Simulation summary

According to r2SCAN+rVV10, the (110) surface of Sc₂SbTe [P4/mmm] (Sc₂SbTe-terminated, with Sc₂SbTe beneath) has a change in distance of the outermost Sc atoms from the slab midplane on relaxation of -0.18 Å, a change in distance of the outermost Sb atoms from the slab midplane on relaxation of 0.18 Å and a change in distance of the outermost Te atoms from the slab midplane on relaxation of 0.23 Å.
At the r2SCAN+rVV10 level, NiCoP₂S₆ [C2] shows a ∂Eg/∂p of -39.8 meV/GPa, a theoretical band-gap deformation potential dE_g/d ln V of 1.18 eV, a theoretical direct-gap volume deformation potential aV of 1.16 eV, a relative change in magnetic moment per unit volumetric strain, (dM/M)/(dV/V) of 0.09 and a bulk modulus (K) of 29.7 GPa.
According to r2SCAN, Mg₂NbPd₉ [P4/mmm] has a L* of 84, a CIELAB red-green coordinate a* of -2, a color parameter b* of 7 and a chroma in the CIE L*a*b* colour space of 8.
According to HSE06 + spin-orbit coupling, zirconium diselenide [P6₃mc] has an intrinsic conductivity per unit relaxation time (σ/τ) at T = 600 K of 0.0020 ×10¹⁸ per Ω m s and an intrinsic conductivity per unit relaxation time (σ/τ) at T = 900 K of 0.070 ×10¹⁸ per Ω m s.